Calculated properties

SnVSe4 in P-3m1
functional: DFT (LDA)
remark: another spin order may be lower
total spin moment: 1.09 μB/formula unit

YNi5Si3 in Pnma
functional: DFT (r2SCAN)
total magnetic moment: 0.00 μB per formula unit

TaSBr3 in P-1
functional: r²SCAN+rVV10
magnetic moment per formula unit: 0.00 μB

GeCrTe3 in R-3
functional: LDA+U
total spin moment: 3.0 μB per formula unit

antiperovskite Cr3GaN in Pm-3m
functional: DFT-PBEsol
total spin moment: 0.00 μB per formula unit

CrMn3Se4 in Pmn2_1
functional: DFT (r2SCAN)
M_tot: 1.00 μB per formula unit

MnTaBa2O6 in Fm-3m
functional: hybrid DFT (HSE06)
remark: not the ground state
net moment: 4.0 μB/formula unit

Ni3Mn in R-3m
functional: DFT (r2SCAN)
M_tot: 5.49 μB per formula unit

Cu2FeSnS4 in I-42m
functional: DFT-PBE
remark: other calculations of this phase find no net moment
total magnetization per formula unit: 3.93 μ_B

Ta4Ir4Rb3CsO24 in P312
functional: DFT (r2SCAN)
remark: the magnetic order is undecided
magnetic moment per formula unit: 0.00 μB

VMnSb2 in P-3m1
functional: DFT-PBEsol
total magnetic moment per formula unit: 4.25 μB

PbNa5K3O6 in Pnma
functional: DFT (r2SCAN)
net magnetic moment: 0.00 μB per formula unit

OsRbF6 in R-3m
functional: mBJ
remark: other calculations of this phase find no net moment
total magnetic moment: 3.00 μB/formula unit

TmAgS2 in I41md
functional: HSE06+D3
remark: 4f moments left out
magnetic moment: 0.00 μB/formula unit

TiFe3O6 in P-1
functional: r²SCAN+U
total magnetic moment: 4.0 μB/formula unit

NbAsO3 in P-1
functional: r²SCAN+rVV10
net moment per formula unit: 0.00 μB